Calculated properties

Sr2ZrPdO6 [Fm-3m]
functional: LDA
cell volume V (40 atoms): 501.1 Å³

ScGaAl2N4 [Cmmm]
functional: TM
unit cell volume (16 atoms): 151.1 Å³
volume per atom: 9.443 Å³

Ru2IrAg [C2/m]
functional: SevenNet-l3i5 (machine-learned potential)
unit cell volume: 119.5 Å³
number of atoms in the cell: 8
volume per atom: 14.94 Å³

Y8Te3 [R-3m]
functional: PBEsol
volume of the conventional unit cell (hexagonal axes): 1007 Å³
number of atoms in the cell: 33
volume per atom: 30.51 Å³

PbTe2 [I4/mcm]
functional: PET-MAD-S 1.6 (machine-learned potential)
cell volume (12 atoms): 404.2 Å³

CsCo(SO4)2 [P-1]
functional: r²SCAN+U
volume of the conventional unit cell (Z = 1): 181.3 Å³
volume per atom: 15.11 Å³

PbTaS3 [Pnma]
functional: r2SCAN
unit cell volume: 442.4 Å³
number of atoms in the cell: 20
volume per atom: 22.12 Å³

Zr2N [P4_2/mnm]
functional: rev-vdW-DF2
unit-cell volume: 97.41 Å³
number of atoms in the cell: 6

LaPtGe2 [Cmcm]
functional: r2SCAN
unit cell volume: 339.0 Å³
number of formula units Z: 4

LiNpBr5 [C2/c]
functional: r²SCAN+rVV10
unit cell volume (28 atoms): 943.0 Å³

chalcopyrite CuBSe2 [I-42d]
functional: r²SCAN+rVV10
volume of the unit cell: 267.4 Å³
number of formula units Z: 4

Pd3Te2 [R32]
functional: r²SCAN+rVV10
cell volume V (hexagonal axes): 317.1 Å³
number of formula units Z: 3
volume per atom: 21.14 Å³

Ni2Rh3Pt8 [P-1]
functional: r2SCAN
volume of the unit cell (13 atoms): 187.2 Å³
volume per atom: 14.40 Å³

Sc2Nb2Fe2SiGe3 [Cm]
functional: r²SCAN+rVV10
conventional cell volume (20 atoms): 313.6 Å³

Zn4SO3 [P-43m]
functional: r2SCAN
conventional cell volume (8 atoms): 107.6 Å³

RbKTl2Cl4 [P2/m]
functional: LDA
unit-cell volume: 241.2 Å³
number of atoms in the cell: 8

NbPd2 [Immm]
functional: TPSS
cell volume V: 93.40 Å³
number of formula units Z: 2

Li2PbSiSe2S2 [C2]
functional: r2SCAN
volume of the unit cell (16 atoms): 354.1 Å³

MoPd3Se8 [R-3]
functional: PBEsol
unit cell volume (hexagonal axes, Z = 3): 688.3 Å³

CoO [Cmc21]
functional: PBEsol
unit cell volume: 83.81 Å³
number of atoms in the cell: 8

2H-WS2
functional: LDA
unit cell volume: 101.4 Å³
number of formula units Z: 2

Li2O [Fm-3m]
functional: PBE+D3
unit cell volume: 97.24 Å³
number of atoms in the cell: 12

Ni2Pd3Cu2Ag [P-4m2]
functional: r2SCAN
conventional cell volume: 107.0 Å³
number of atoms in the cell: 8

NaAlTe2 [P3121]
functional: HSEsol
cell volume: 386.0 Å³
number of formula units Z: 3
volume per atom: 32.17 Å³

NbCo2 [Immm]
functional: PBEsol
volume of the conventional unit cell: 75.13 Å³
number of formula units Z: 2
volume per atom: 12.52 Å³

CoRhPtAl4 [C2/m]
functional: r2SCAN
unit cell volume: 395.6 Å³
number of atoms in the cell: 28

GeSnSi2O8 [P3]
functional: PBE
volume of the conventional unit cell (12 atoms): 223.9 Å³
volume per atom: 18.66 Å³

Rb3AuC4N4 [R3c]
functional: HSE06
remark: doubtful: the cell isn't fully relaxed
unit cell volume (hexagonal axes): 1685 Å³
number of formula units Z: 6
volume per atom: 23.40 Å³

LaCuO3 [Im-3]
functional: r2SCAN
unit cell volume (40 atoms): 456.0 Å³

Mg3RhCu2 [P4/mmm]
functional: PBEsol
unit cell volume (Z = 1): 89.72 Å³

NbCo6Ti5 [Cmmm]
functional: PBEsol
unit cell volume: 310.4 Å³
number of atoms in the cell: 24

MgRu2Sn [Fm-3m]
functional: r2SCAN
volume of the conventional unit cell: 248.8 Å³
number of atoms in the cell: 16
volume per atom: 15.55 Å³